First-principles data

With DFT-r2SCAN, we obtain for Mn_Cu (site 1 of 4) in monoclinic Mg3Cu8In [Cm] (1 of 24 replaced) (remark: doubtful) a net spin magnetisation per cell of 3.451 μ_B. Calculations on neutral Va_Al (site 4 of 4) in monoclinic Ga2Al4N3P3 [Cm] (supercell of 48 atoms) with TASK (remark: doubtful) yield a net spin magnetisation per cell of 0.333 μ_B and a maximum site-projected spin moment of 0.036 μ_B. Calculations on Br_S (site 3 of 3) in hexagonal Mo2S3Se [P-6m2] (1 of 18 replaced) with rVV10 (remark: doubtful: the moment doesn't fit the electron count, so bands are partly filled on this k-mesh) yield a net spin magnetisation per cell of 0.520 μ_B and a maximum site-projected spin moment of 0.109 μ_B. With DFT-PBEsol, we obtain for Br_S (next to 1 Cr, 2 Ga and 1 Mg) in orthorhombic MgCrGaS4 [Imma] (1 of 16 replaced) (remark: doubtful) a net spin magnetisation per cell of 11.08 μ_B. Calculations on Ga_Co (site 2 of 2) in kotoite-type Co3B2O6 (1 of 12 replaced) with DFT-PBEsol (remark: not the ground state) yield a net spin magnetisation per cell of 32 μ_B and a maximum site-projected spin moment of 2.558 μ_B. With BLYP, we obtain for neutral Va_F (2-fold site) in tetragonal CsPb2F5 [I4/mmm] (supercell of 32 atoms) a net spin magnetisation per cell of 1 μ_B and a maximum site-projected spin moment of 0.370 μ_B. Calculations on N_S (next to 6 Sr) in tetragonal Sr3CaS4 [P4/mmm] (1 of 16 replaced) with PBEsol+SOC yield a net spin magnetisation per cell of 1.011 μ_B, a maximum site-projected spin moment of 0.536 μ_B and a maximum absolute local orbital moment of 0.003 μ_B. Calculations on a vanadium-for-Pd substitution in B20 PdAl (3.12% V substitution) with optB88-vdW yield a net spin magnetisation per cell of 0.005 μ_B and a maximum site-projected spin moment of 0.005 μ_B. Calculations on Ta_W in orthorhombic Sr2CaWN4 [Pmn21] (1 of 4 replaced) with r²SCAN+D3(BJ) yield a net spin magnetisation per cell of 0.992 μ_B and a maximum site-projected spin moment of 0.330 μ_B. Calculations on S_O in rhombohedral LiLa2FeO6 [R-3] (1 of 24 replaced) with r²SCAN+rVV10 (remark: not the ground state) yield a net spin magnetisation per cell of 12 μ_B and a maximum site-projected spin moment of 2.472 μ_B. Calculations on Nb_Ge in triclinic Tl2GeS3 [P-1] (1 of 6 replaced) with r²SCAN+rVV10 yield a net spin magnetisation per cell of 1 μ_B and a maximum site-projected spin moment of 0.489 μ_B. Calculations on Ti_Nb in orthorhombic Cs2AgNbSe4 [Fddd] (1 of 4 replaced) with r²SCAN+D3(BJ)-ATM (remark: doubtful) yield a net spin magnetisation per cell of 0.999 μ_B.